When BaSrMgS2I2 (space group Cmmm) is calculated with r2SCAN meta-GGA, the volume of the conventional unit cell is 865.4 Å³, the number of formula units Z is 4 and the volume per atom is 30.91 Å³. When infinite-layer SrCuO<sub>2</sub> is calculated with HSE06 hybrid DFT, the volume of the conventional unit cell is 52.88 Å³, the number of atoms in the cell is 4 and the volume per atom is 13.22 Å³. We ran MACE-MPA-0 (machine-learned potential) on tetragonal InTe (space group I4/mcm) and found that its volume of the conventional unit cell (Z = 8) is 541.7 Å³. We ran PBE+D3(BJ) on hexagonal GaTe (space group P6<sub>3</sub>/mmc) and found that its volume of the conventional unit cell (Z = 4) is 239.9 Å³ and its volume per atom is 29.98 Å³. When W<sub>2</sub>MoSi<sub>6</sub> (space group C222) is calculated with PET-OMAD-S (machine-learned potential), the volume of the conventional unit cell is 239.1 Å³ and the number of atoms in the cell is 18. We ran r2SCAN0 on Ba4Au3Ge20 (space group Pm-3n) and found that its volume of the conventional unit cell (54 atoms) is 1252 Å³. We ran HSE06 hybrid DFT on Ba<sub>4</sub>N<sub>2</sub>HI (space group R-3m) and found that its volume of the conventional unit cell (hexagonal axes, 24 atoms) is 666.1 Å³ and its volume per atom is 27.76 Å³. When NbRhGe (space group Pnma) is calculated with r2SCAN+rVV10, the volume of the conventional unit cell (12 atoms) is 183.1 Å³. When MgZn3O4 (space group P-43m) is calculated with PET-MAD-S 1.6 (machine-learned potential), the volume of the conventional unit cell is 94.43 Å³, the number of atoms in the cell is 8 and the volume per atom is 11.80 Å³. We ran r2SCAN meta-GGA on PtTl (space group P6<sub>3</sub>/mmc) and found that its volume of the conventional unit cell (Z = 2) is 87.12 Å³. When CaY2AlO (space group P4/mmm) is calculated with SevenNet-0 (machine-learned potential), the volume of the conventional unit cell is 107.6 Å³, the number of atoms in the cell is 5 and the volume per atom is 21.52 Å³. When NiCu<sub>2</sub>Sn<sub>4</sub> (space group C2/m) is calculated with HSE06 hybrid DFT, the volume of the conventional unit cell (14 atoms) is 266.8 Å³.